First-principles data

HSE06 run on cubic PtGe2 (space group Fm-3m), lattice parameters set to PtSn2 values finished: lowest optical phonon at the zone centre (negative if imaginary) = 78.88 cm⁻¹
r²SCAN run on tetragonal Sc4Ru3Pd (space group P4/mmm) (remark: metallic, and in good metals electrons carry most of the heat) finished: bulk over shear modulus = 2.42, longitudinal sound speed = 5.51 km/s, transverse sound speed = 2.84 km/s, mean sound speed = 3.18 km/s, Debye temperature = 372 K, minimum lattice thermal conductivity = 0.96 W/(m K)